* Pd3Cu (space group P63/mmc): PET-MAD-S 1.6 (machine-learned potential) shear modulus (Hill average) 43.70 GPa, Young's modulus (Hill average) 120.8 GPa, elastic constant C11 241.5 GPa, elastic constant C12 149.6 GPa, elastic constant C13 119.5 GPa, elastic constant C33 271.6 GPa
* triclinic Cs₂Np₃O₈(SeO₃)₂ (space group P1̄): r2SCAN energy above hull 0.0 meV/atom, cohesive energy 5.18 eV/atom, density 5.53 g/cm³, formation energy with spin-orbit coupling -2.371 eV/atom
* fcc Co (110)/cubic Th₃P₄ (110): r²SCAN+rVV10 shortest distance across 2.22 Å, interface dipole 0.32 eV
* BaCo2V2O8 (space group I41/acd): r²SCAN+U and HSE06 static permittivity 13.1
* C14H15NO7 (space group P21): r²SCAN+rVV10 energy above hull 275 meV/atom, cohesive energy 4.89 eV/atom, density 1.63 g/cm³
* hexagonal HfGe (space group P6₃/mmc): MACE-MPA-0 (machine-learned potential) (remark: doubtful: it relaxed to a cell whose proportions differ from the given one's by over 8%) energy of formation -0.50 eV/atom
* elpasolite-type (NH₄)₂NaGaF₆: r²SCAN+SOC valence split off energy 0.032 eV, valence spin splitting 0.00 meV, valence spin splitting coefficient α 0.00 eV Å, conduction spin splitting 0.00 meV, conduction spin splitting coefficient α 0.00 eV Å
* tetragonal Pd₄PtAg₄ (space group I4/mmm), under uniaxial strain of +2% in the [001] direction: r2SCAN mean transverse strain -0.835 %
* cubic YIrPdIn (space group F4̄3m): r2SCAN colour CIELAB (L*) 72, colour CIELAB (a*) 6, colour CIELAB (b*) 1, colour CIELAB (C*) 6
* trigonal CaMg₂S₃ (space group P3̄m1), temperature: 600 K: r2SCAN lattice thermal conductivity 3.9 W/(m K), isotopically pure lattice thermal conductivity 4.0 W/(m K), lattice thermal conductivity in 100 nm grains 3.4 W/(m K), lattice thermal diffusivity 1.9 mm²/s, isochoric heat capacity 2.09 MJ/(m³ K), heat capacity weighted anharmonic linewidth percent of frequency 4.0
* monoclinic Na₂Ge₃P₃ (space group C2/m): r2SCAN electron mass (along b) 0.46 m_e, electron mass (at 14° from [101]) 0.60 m_e, electron mass (at 11° from [10−1]) 1.8 m_e
* chalcopyrite AgGaSe₂: HSE06+SOC undoped Seebeck coefficient (900 K) -569 μV/K
* tetragonal MnCr₂F₈ (space group I4̄2m): r²SCAN+U shifted to the HSE06 gap refractive index at 589 nm (across c) 1.66, refractive index at 589 nm (along c) 1.65
* AgAuI6 (space group P-1): r²SCAN+rVV10 mean Bader charge (Ag) 0.39 e, mean Bader charge (Au) 0.12 e, mean Bader charge (I) -0.09 e
* monoclinic InGa₃AlSb₅ (space group Cm), under uniaxial strain of +1.5% in the [11̄00] direction: PBEsol energy relative to the unstrained cell 1.407 meV/atom, uniaxial stress, positive in tension 1.035 GPa
* TlFe3(SO4)2(OH)6 (space group R-3m): r²SCAN+U mean on site force constant (Tl) 49 N/m, mean on site force constant (Fe) 262 N/m, mean on site force constant (H) 268 N/m, mean on site force constant (S) 1189 N/m, mean on site force constant (O) 369 N/m
* hexagonal Sc₄SnN₂S (space group P6̄m2): r2SCAN volume 15.7 Å³/atom
* rhombohedral YMg₂Pt₄Al (space group R3̄m): r2SCAN permittivity at 633 nm (ε1) -14, permittivity at 633 nm (ε2) 15
* alpha-Nb₂C (space group Pnma): r²SCAN+D3 energy of formation -0.59 eV/atom; vs observed: Nb2C (phase not stated): formation enthalpy = -45.4 kcal/mol, or -0.656 eV/atom (298 K)
* vacancy-ordered double perovskite Rb₂TeBr₆ (space group Fm3̄m): r²SCAN+rVV10 field gradient Vzz (Rb) 0.00 ×10²¹ V/m², field gradient Vzz (Te) 0.00 ×10²¹ V/m², field gradient Vzz (Br) 35.9 ×10²¹ V/m², field gradient's asymmetry (Br) 0.00, quadrupole coupling size (Br) 268 MHz, highest NQR line (Br) 134 MHz
* non-crystalline Mg₁₆.₆Al₁₆.₂Si₈.₇O₅₈.₄: r2SCAN (remark: a learned potential made the glass) static dielectric constant 7.696
* Ir₂CoAl, (112̄0) surface slab, around 8 angstroms thick, outermost aluminum swapped out for silver: r2SCAN calculated band gap 0.00 eV
* tetragonal Pt₈Al (100) (space group I4/mmm), 16.5 Å slab: r2SCAN mean distance to the nearest neighbour 2.692 Å, distance between the film's outermost nuclei 15.06 Å, shortest distance between two atoms 2.644 Å
* TlCuTe (space group P-6m2): r²SCAN+rVV10 band centre from the Fermi level (filled shells, Te 5s) -11.66 eV, electrons per atom (filled shells, Te 5p) 4.5, band centre from the Fermi level (filled shells, Te 5p) -3.08 eV